First-principles data

r2SCAN run on cubic Zr2Ir6B(110) slab (#225), terminated by 2 Ir over Zr2Ir2B finished: tensile surface stress averaged over directions = 3.4 N/m
r2SCAN+rVV10 run on monoclinic PdSiSe3(100) slab (#12), terminated by Se over Se and Pd finished: tensile surface stress averaged over directions = 0.0 N/m